Simulation summary

Task: estimate the PBEsol result for CaMnF$_{6}$ in R$\bar{3}$m, #166.
Answer: lowest optical phonon at the zone centre (negative if imaginary) -47.71 cm⁻¹

Q: What does rev-vdW-DF2 give for fluorite-type strontium chloride (uniaxial strain ∥ [110]: -1.6%)?
A: The lowest optical phonon at the zone centre (negative if imaginary) is 138.6 cm⁻¹.

Task: estimate the r2SCAN result for HgCd$_{4}$SeTe$_{4}$ in R3m, #160.
Answer: lowest optical phonon at the zone centre (negative if imaginary) 17.84 cm⁻¹

Task: estimate the PBEsol result for In$_{5}$AlAs$_{3}$Bi$_{3}$ in P3m1, #156.
Answer: lowest optical phonon at the zone centre (negative if imaginary) 17.91 cm⁻¹

Task: estimate the PET-MAD-S 1.6 (machine-learned potential) result for Cd2Zn3S3Se2 in R3m.
Answer: lowest optical phonon at the zone centre (negative if imaginary) 27.03 cm⁻¹

Q: What does r2SCAN give for Co$_{2}$RhNi$_{3}$Zn$_{6}$ in Immm, #71?
A: The lowest optical phonon at the zone centre (negative if imaginary) is 71.22 cm⁻¹.

Q: What does HSEsol give for NiRuAl$_{2}$ in I$\bar{4}$m2, #119?
A: The lowest optical phonon at the zone centre (negative if imaginary) is 117.1 cm⁻¹.

Task: estimate the PBEsol result for Ta$_{2}$V$_{2}$GeSi in P4mm, #99.
Answer: lowest optical phonon at the zone centre (negative if imaginary) 95.00 cm⁻¹

Task: estimate the PBEsol result for RaSnF6 in R-3 (at 3 GPa).
Answer: lowest optical phonon at the zone centre (negative if imaginary) 94.36 cm⁻¹, mean electronic relative permittivity 2.563, long-wavelength refractive index (mean over directions) 1.601 and birefringence (extraordinary less ordinary index) 0.033

Task: estimate the PBEsol result for ZnGa$_{4}$P$_{4}$S in R3m, #160 (+0.5% biaxial strain parallel to (11$\bar{2}$0)).
Answer: lowest optical phonon at the zone centre (negative if imaginary) 54.67 cm⁻¹, mean electronic relative permittivity 9.745 and long-wavelength refractive index (mean over directions) 3.122

Q: What does r2SCAN give for KMgSb in P6$_{3}$/mmc, #194 (remark: doubtful: two programs disagree under PBEsol)?
A: The lowest optical phonon at the zone centre (negative if imaginary) is 43.35 cm⁻¹.

Task: estimate the MACE-MPA-0 (machine-learned potential) result for BaBe$_{2}$Sb$_{2}$ in I4/mmm, #139.
Answer: lowest optical phonon at the zone centre (negative if imaginary) 43.14 cm⁻¹